Calculated properties

crystal  symmetry  case  functional  remark  result
orthorhombic TaVMo2  Cmmm  -  HSE06 hybrid DFT  without LO-TO splitting  highest phonon wavenumber at q = 0 (without LO–TO splitting) 265 1/cm
tetragonal TiSiO4  I41/amd  -  HSE06+BSE  -  binding energy of the lowest Q = 0 exciton 0.465 eV; lowest optically allowed excitonic transition energy 4.046 eV; index of refraction at 589 nm (excitons included) 2.383
tetragonal ScTaGe  P4/nmm  -  r2SCAN meta-GGA  -  n(Ge 4p) per atom summed over filled states 3.3; barycentre of the filled part of the Ge 4p band referenced to the Fermi energy -2.97 eV
NdMg2Si2  P4/mmm  -  r2SCAN meta-GGA  -  atomic volume 21 Å³ per atom
monoclinic Na2Li2PdO4  C2/m  -  r2SCAN meta-GGA  -  NN Li–O separation 1.86 Å; NN Pd–O separation 2.05 Å; NN Na–O separation 2.39 Å
orthorhombic Ag2SiO3  P212121  -  r2SCAN meta-GGA  -  theoretical energy band gap 1.0 eV
gaspéite (NiCO3)  -  -  r²SCAN+U  -  Bader volume averaged over Ni sites 8.8 Å3; Bader volume averaged over C sites 2.8 Å3; Bader volume averaged over O sites 11.2 Å3
tetragonal ordered In0.125Ga0.5Al0.375P  P-42m  Ge dopant on a P site (next to 1 Al, 2 Ga and 1 In), 1 in 16  r2SCAN meta-GGA  -  theoretical widest gap in the density of states around EF 1.273 eV; theoretical energy separation between the highest filled and lowest empty states 0.000 eV
hexagonal CaScAu2Si2  P-6m2  -  r2SCAN meta-GGA  -  atomic volume 19 Å³ per atom
trigonal Ge3Cl2Br4  P-3m1  +1.2% biaxial strain in the (0001) plane  B3PW91  -  theoretical energy band gap 3.5 eV
Ni3S2  R32  -  AM05  -  net spin moment 0.0 μB per atom
monoclinic CsTeS2  P2/c  -  r²SCAN+rVV10  -  theoretical energy band gap 0.7 eV
tetragonal RuRh6Pt  P4/mmm  -  r2SCAN meta-GGA  -  ε″ (interband, 3 eV) 17; ε″ (interband, 5 eV) 3.9
Na2CaHgF8  P2/m  -  r2SCAN meta-GGA  -  E_hull 53 meV/atom; cohesive energy 3.44 eV/atom; volumetric mass density 4.59 g/cc; formation enthalpy with spin-orbit coupling -2.466 eV/atom
tetragonal Rh4Pt2Sn2B  I4/mmm  -  r2SCAN meta-GGA  -  principal EFG component Vzz at the Rh site -3.84 ×10²¹ V/m²; (Vxx − Vyy)/Vzz at the Rh site 0.31; principal EFG component Vzz at the Sn site -3.94 ×10²¹ V/m²; (Vxx − Vyy)/Vzz at the Sn site 0.00; principal EFG component Vzz at the B site 0.20 ×10²¹ V/m²; (Vxx − Vyy)/Vzz at the B site 0.00
rhombohedral NiRhF6  R-3  Mg dopant on a Ni site, 1 in 4  HSEsol  doubtful  theoretical widest gap in the density of states around EF 1.840 eV
orthorhombic MnCo2Ga8  Cmmm  -  r2SCAN meta-GGA  -  elastic modulus c44 46.6 GPa; elastic modulus c55 37.3 GPa; elastic modulus c66 49.3 GPa
Sn3Ge5  Amm2  -  r2SCAN meta-GGA  -  density of electronic states g(E) within roughly 0.2 eV on either side of the Fermi level 0.054 states/eV per atom
trigonal RbMo(SO4)2  P-3  -  r²SCAN+U  -  max. phonon frequency 1283 1/cm; mean phonon frequency 480 1/cm; ΘD from the first moment of the phonon DOS 920 K; maximum phonon gap 337 1/cm; ZPE 89.2 meV/atom; constant-volume specific heat capacity at 298 K 0.529 kJ/(kg K)
F-43m ZnTe(110) on I4/mcm TlInTe2(110)  -  -  r²SCAN+rVV10  -  work of interfacial separation 0.428 J/m2; shortest nearest-neighbor distance across the interface 2.78 Å; interface dipole barrier 0.656 eV
Al(110)/ZrMo2O8(001)  -  -  r²SCAN+rVV10  -  shortest nearest-neighbor distance across the interface 1.77 Å; interface dipole barrier -0.748 eV
tetragonal Fe2Ge3  P-4c2  -  r²SCAN+D4  -  spin magnetic moment μS on the iron atom 1.81 μB
Mn4Ni5Si3  Amm2  -  r2SCAN meta-GGA  -  NN Ni–Si separation 2.25 Å; NN Mn–Ni separation 2.65 Å; NN Mn–Si separation 2.67 Å
scheelite ZrGeO4  -  O vacancy  DD-RSH-CAM  further charges may be stable  transition level (2+/0) above Ev 3.87 eV; transition level (2+/0) below Ec 3.10 eV